crystal, space group, system, functional, remark, result, experiment
Li2Fe2Cl7, C2/m, -, r2SCAN+U+rVV10, -, energy above hull (E_hull) 139 meV per atom; mass density 1.92 g cm⁻³, -
Ti3AuIn2, P4/mmm, -, DFT-r2SCAN, -, average Bader volume per Ti atom 12.8 Å^3; average Bader volume per Au atom 23.4 Å^3; average Bader volume per In atom 24.7 Å^3, -
Ag₂Au₂Ga₃, #12, -, DFT-r2SCAN, -, imaginary part of the interband dielectric function at 0.5 eV 69; imaginary part of the interband dielectric function at 0.75 eV 56; imaginary part of the interband dielectric function at 1 eV 51; imaginary part of the interband dielectric function at 1.25 eV 45; imaginary part of the interband dielectric function at 1.5 eV 34; imaginary part of the interband dielectric function at 2 eV 22, -
full-Heusler MnCo₂Ge, -, uniaxial strain ε = +0.8% along [111], DFT-r2SCAN, -, density of states N(E) averaged over approximately E_F ± 0.2 eV 0.325 states/eV per atom; mean Fermi speed 5.332 10⁵ m/s; spin polarisation of the electronic states near the Fermi level 76.85 %; largest on-site spin moment 3.253 Bohr magnetons; E_strain 0.792 meV per atom; uniaxial tensile stress (negative in compression) 2.708 GPa, "unstrained MnCo2Ge (Fm-3m): ordered moment 3.61 μB (for Mn, spin moment, neutron scattering)"
CsNpBr₄, #63, -, DFT-HSE06, -, computed smallest valence-to-conduction band separation at the same k-point 3.78 eV, -
Ca4Ir8As7, P21/m, "(10-1) surface, ending in Ir over Ca", DFT-r2SCAN, -, E_vac − E_F 3.90 eV, -
YIn₂Te₂S₂, #8, -, DFT-PBEsol, -, density of states N(E) averaged over approximately E_F ± 0.2 eV 0.317 states/eV per atom, -
Cu2MgSnTe4, I-4, Sb on Sn's site, r2SCAN+rVV10 with HSE06 band edges, -, unpaired electron number in the q = +1 state 0.00; unpaired electron number in the q = 0 state 1, -
fcc Pt (111) on a hexagonal YGa₂ (0001) substrate, -, -, r2SCAN+rVV10, -, W_sep 4.55 J m⁻²; minimum interfacial distance 2.64 Å; contact potential across the interface 2.09 eV, -
CuAu-ordered In₀.₅Ga₀.₅P, #115, -, B3LYP, -, formation energy per atom -0.44 eV/atom, -
Y₂PdAu₃, #99, -, DFT (LDA), -, mean atomic volume 19.2 A^3/atom, -
clinopyroxene CaZnGe₂O₆, -, self-trapped hole polaron, DFT-r2SCAN, -, self-trapping energy E_ST 0.47 eV; level position above the VBM 1.17 eV; strain energy of the distorted lattice 0.70 eV, -
ordered Sn₀.₅Si₀.₅Se₂, #112, valence-band holes, HSE06+SOC, -, maximum PF/τ at room temperature 15 ×10¹⁰ W/(m K² s); maximum PF/τ at 600 K 24 ×10¹⁰ W/(m K² s); maximum PF/τ at 900 K 26 ×10¹⁰ W/(m K² s), -
CePaAsN2, I4mm, -, DFT-r2SCAN, -, "N 2p electron count per atom (filled states) 3.6; nitrogen 2p band centre (filled states only, valence band top at zero) -3.32 eV", -
Ba₃Ag₃In₈, #12, -, DFT-r2SCAN, -, mean atomic volume 27.8 A^3/atom, -
LaZr₂Pd₉, #123, -, DFT-r2SCAN, -, nearest-neighbour Zr–Pd distance 2.79 Å; shortest Pd–Pd distance 2.81 Å; nearest-neighbour La–Pd distance 2.87 Å, -
C₁₂H₃₂Br₂CoO₁₀, #2, -, r2SCAN+rVV10, -, elastic stiffness constant C44 7.3 GPa; elastic stiffness constant C55 5.3 GPa; elastic stiffness constant C66 6.2 GPa; elastic stiffness constant C14 1.0 GPa; elastic stiffness constant C15 -1.0 GPa; elastic stiffness constant C16 2.6 GPa, -
W₅MnIr₆, #71, -, DFT-r2SCAN, -, ħω_p 4.15 eV; Fermi-surface rms average of v_F 4.87 ×10⁵ m/s; product of resistivity and mean free path 15.2 ×10⁻¹⁶ Ω m²; plasma frequency along the direction where it is lowest 3.36 eV; max. plasma freq. 5.20 eV; product of resistivity and electron mean free path along the most favourable axis 9.20 ×10⁻¹⁶ Ω m², -
matlockite-type SrClF, P4/nmm, "Y on Sr's site, in the growth that favours it most", r2SCAN with HSE06 band edges, further charges may be stable, ΔH_f (E_F = E_VBM + E_g/2) -1.48 eV, -
TaCoAs, #189, -, DFT-r2SCAN, -, ħω_p 2.32 eV; Fermi-surface rms average of v_F 2.05 ×10⁵ m/s; product of resistivity and mean free path 21.9 ×10⁻¹⁶ Ω m²; plasma frequency along the direction where it is lowest 2.11 eV; max. plasma freq. 2.69 eV; product of resistivity and electron mean free path along the most favourable axis 17.5 ×10⁻¹⁶ Ω m², -
kotulskite (PdTe), -, +0.5% isotropic strain within the (0001) plane, DFT-HSE06, -, min. optical phonon freq. at Γ (imag. as negative) 73.54 1/cm, -
Ba₃InS₄Cl, #140, -, DFT-HSE06, -, formation energy per atom -1.98 eV/atom, -
Ba₂EuO₄, #139, Mössbauer signal from 151Eu nuclei, DFT-r2SCAN, -, europium isomer shift referenced to EuF₃ 7.6 mm/s, -
CaAgInF₆, #102, -, DFT-r2SCAN, -, ab-plane hole mass 3.4 m0, -
BaMg₃O₄, #65, -, PBEsol+D3(BJ), -, min. optical phonon freq. at Γ (imag. as negative) -58.16 1/cm, -
MoSeTe/WTe₂ vdW heterojunction, -, -, r2SCAN+rVV10 with HSE06 band edges, this method failed a lab check: barrier for holes, valence band offset (WTe₂ relative to MoSeTe) 0.286 eV, -
CuCrV₄O₁₂, #5, -, r2SCAN+U, -, mean Bader charge on copper atoms 1.08 e; mean Bader charge on chromium atoms 1.97 e; mean Bader charge on vanadium atoms 2.30 e; mean Bader charge on oxygen atoms -1.02 e, -
CoGe2, Cmce, -, DFT-HSE06, -, mean atomic volume 13.9 A^3/atom, -
Y₃CuGeSe₇, #173, for T = 600 K, DFT-r2SCAN, -, cutoff frequency for 50% of the phonon heat transport in 100 nm grains 35 1/cm; cutoff frequency for 90% of the phonon heat transport in 100 nm grains 112 1/cm, -
RbNiCr₂O₈, #147, -, r2SCAN+U, -, in-plane electron effective mass m*_ab 6.7 m0, -
CaLaPt4Sn2, P-6m2, -, DFT-r2SCAN, -, density of states at the Fermi level 0.53 per eV per atom, -
BaTe₃, #113, "oxygen replacing tellurium, Wyckoff position 4e (0.2, 0.7, 0.5), at the chemical potential limit most favorable to the defect", r2SCAN+rVV10 with HSE06 band edges, further charges may be stable, energy of formation for net charge +2 with the electron chemical potential at the VBM 1.10 eV; energy of formation for net charge 0 with the electron chemical potential at the VBM 1.45 eV; energy of formation for net charge -1 with the electron chemical potential at the VBM 2.69 eV; energy of formation for net charge -2 with the electron chemical potential at the VBM 3.66 eV, -